Simulation summary

compound  space group  system  method  empty surface states below conduction bottom [eV]  tensile surface stress averaged over directions [N/m]
melilite-type V2ZnNa2O7(0 0 1) surface  -  terminated by 2 Na, with 2 O beneath  DFT-r2SCAN  0.12  -0.6
Mo2MgO5(1 1 0) surface  Cmcm  terminated by 2 O, with O beneath  r2SCAN+U  0.27  0.9